Calculated properties

Task: estimate the r2SCAN result for YCuOS (Pmmn).
Answer: zz component of the O electric-field-gradient tensor in its principal axis system -0.92 ×10²¹ V/m², quadrupole asymmetry parameter for oxygen 0.45, size of the O NMR quadrupolar coupling C_Q 0.570 MHz, highest NQR transition frequency for O 0.165 MHz, zz component of the S electric-field-gradient tensor in its principal axis system 1.15 ×10²¹ V/m² and quadrupole asymmetry parameter for sulfur 0.42